compound, symmetry, case, theory, remark, result
Ni2AuIn4, -, "(10-11)-oriented film, approximately 7 Å thick, indexed in the ordered unit cell, with Ag on the outermost In sites", SOGGA, -, average DOS within approximately ±0.2 eV of the Fermi level 0.548 states/eV per atom
Mg2CdS3, "Fdd2, orthorhombic", "sulfur 2p core state, reference: 2H-TaS2, in space group 194", r²SCAN, -, binding energy relative to the valence band maximum 160.11 eV; core-level shift -0.70 eV; initial-state term of the binding energy shift ΔE_B -1.74 eV; screening contribution to the core-level shift 1.05 eV
ZrRh2Li, "P4/mmm, tetragonal", -, GGA-PBEsol, -, wavenumber of the lowest-lying optical phonon at the Brillouin zone centre (negative if imaginary) 121.7 cm⁻¹
Cu2TiSe3, "C2/m, monoclinic", "Cu_Ti, growth conditions most conducive to defect formation", r2SCAN with HSE06 band edges, further charges may be stable, "E_f(q = -1, E_F = E_VBM) 1.50 eV; E_f(q = -2, E_F = E_VBM) 2.19 eV"